DFT results

Compound  Symmetry  Theory  Near-Fermi-level density of states (DOS, window half-width ≈ 0.4 eV) [states/eV per atom]
Ga<sub>5</sub>AlCo<sub>4</sub>Pt<sub>2</sub>  I4/mmm  HSE06  0.206